formula; space group; method; direct absorption onset at α = 1 μm⁻¹ [eV]; calculated absorption edge offset above Eg [eV]; direct absorption onset at α = 10 μm⁻¹ [eV]; direct contribution to the absorption coefficient at 589 nm [per μm]; ideal solar cell efficiency η (thickness L = 0.5 μm, direct absorption) [%]
KCdAsO4; R-3; r²SCAN shifted to the HSE06 gap; 5.08; 0.93; 5.30; 0.00; 0.0